Computed values

* KCeCl₅ [C2/c]: r2SCAN+rVV10 shifted to the HSE06 gap refractive index at 589 nm (at 12° from c) 1.80, refractive index at 589 nm (along b) 1.96, refractive index at 589 nm (at 36° from a) 1.98
* ZnCrO(PO₄) [C2/c]: r2SCAN+U shifted to the HSE06 gap refractive index at 589 nm (perpendicular to the bc plane) 1.76, refractive index at 589 nm (along b) 1.85, refractive index at 589 nm (along c) 1.90
* K3YBi2S6 [C2/m]: r2SCAN shifted to the HSE06 gap + spin-orbit coupling refractive index at 589 nm (perpendicular to the ab plane) 2.68, refractive index at 589 nm (along a) 3.11, refractive index at 589 nm (along b) 3.11
* MoO3·H2O [P-1]: r2SCAN+rVV10 shifted to the HSE06 gap refractive index at 589 nm (at 45° from b) 1.94, refractive index at 589 nm (at 10° from a) 1.96, refractive index at 589 nm (at 22° from c) 2.17
* Y2O2Se [I4/mmm]: r2SCAN shifted to the HSE06 gap refractive index at 589 nm (across c) 2.52, refractive index at 589 nm (along c) 2.26
* PaNI [R3̄m]: r2SCAN+rVV10 shifted to the HSE06 gap refractive index at 589 nm (across c) 2.33, refractive index at 589 nm (along c) 2.50
* Cs₂MnTiS₄ [Fddd]: r2SCAN+rVV10 shifted to the HSE06 gap refractive index at 589 nm (along a) 2.30, refractive index at 589 nm (along b) 2.08, refractive index at 589 nm (along c) 2.05
* HfSnS₃ [P2₁/m]: r2SCAN+rVV10 shifted to the HSE06 gap refractive index at 589 nm (along c) 2.93, refractive index at 589 nm (along b) 3.57, refractive index at 589 nm (perpendicular to the bc plane) 4.19
* KNbS6 [Cc]: r2SCAN shifted to the HSE06 gap refractive index at 589 nm (at 9° from a) 2.53, refractive index at 589 nm (along b) 2.58, refractive index at 589 nm (nearly perpendicular to the ab plane) 2.76
* ZnRhF₆ [P3̄1c]: r2SCAN shifted to the HSE06 gap refractive index at 589 nm (across c) 1.83, refractive index at 589 nm (along c) 1.87
* BiAlO3 [R-3c]: r2SCAN shifted to the HSE06 gap refractive index at 589 nm (across c) 2.54, refractive index at 589 nm (along c) 2.58
* Li2GdYF8 [I-4]: r2SCAN shifted to the HSE06 gap refractive index at 589 nm (across c) 1.46, refractive index at 589 nm (along c) 1.47
* Mn2CrNpO8 [Cmm2]: r2SCAN+U shifted to the HSE06 gap refractive index at 589 nm (along a) 2.90, refractive index at 589 nm (along b) 2.73, refractive index at 589 nm (along c) 2.46
* MnGa₂Te₃S [P1]: r2SCAN+rVV10 shifted to the HSE06 gap refractive index at 589 nm (at 50° from c) 3.02, refractive index at 589 nm (at 46° from b) 3.15, refractive index at 589 nm (at 48° from c) 3.21
* calcium zirconate [I4/mcm]: r2SCAN shifted to the HSE06 gap refractive index at 589 nm (across c) 2.01, refractive index at 589 nm (along c) 2.04; vs experiment: CaZrO3 (orthorhombic perovskite, Pnma): refractive index 2.05 (at 589 nm, least principal value), refractive index 2.06 (at 589 nm, greatest principal value)
* NaVP₂Se₆ [C2]: r2SCAN+rVV10 shifted to the HSE06 gap refractive index at 589 nm (at 11° from c) 2.54, refractive index at 589 nm (at 28° from a) 2.80, refractive index at 589 nm (along b) 3.11
* PmCmV₂O₈ [I4̄m2]: r2SCAN shifted to the HSE06 gap refractive index at 589 nm (across c) 2.02, refractive index at 589 nm (along c) 2.18
* KAg₃Cl₄ [I4̄2m]: r2SCAN+rVV10 shifted to the HSE06 gap refractive index at 589 nm (across c) 2.03, refractive index at 589 nm (along c) 1.87
* C₁₅H₁₆O₄ [P2₁]: r2SCAN+rVV10 shifted to the HSE06 gap refractive index at 589 nm (at 26° from a) 1.68, refractive index at 589 nm (along b) 1.70, refractive index at 589 nm (at 22° from c) 1.74
* mercury(I) monofluorophosphate [Ibam]: r2SCAN shifted to the HSE06 gap refractive index at 589 nm (along a) 1.83, refractive index at 589 nm (along b) 2.22, refractive index at 589 nm (along c) 1.87
* rubidium dibromoiodide [P6₃/mmc]: r2SCAN+rVV10 shifted to the HSE06 gap refractive index at 589 nm (across c) 1.53, refractive index at 589 nm (along c) 2.37
* AgInHfTe3 [Cmcm]: r2SCAN+rVV10 shifted to the HSE06 gap refractive index at 589 nm (along a) 4.09, refractive index at 589 nm (along b) 4.33, refractive index at 589 nm (along c) 4.86
* KNpBr6 [C2/m]: r2SCAN+rVV10 shifted to the HSE06 gap refractive index at 589 nm (at 4° from a) 2.21, refractive index at 589 nm (along b) 2.22, refractive index at 589 nm (nearly perpendicular to the ab plane) 2.27
* MgTi2O5 [Cmc21]: r2SCAN shifted to the HSE06 gap refractive index at 589 nm (along a) 2.14, refractive index at 589 nm (along b) 2.19, refractive index at 589 nm (along c) 2.20; vs experiment: MgTi2O5 (Cmcm): refractive index 2.11 (at 589 nm, least principal value), refractive index 2.19 (at 589 nm, middle principal value)